orthorhombic NiSi(001)/orthorhombic Pt3Ge2(100) by r²SCAN+rVV10 => work of separation (WoS) 3.11 J/m², minimum atom–atom distance between film and substrate 2.37 Å, Φ(NiSi) − Φ(Pt3Ge2) -0.44 eV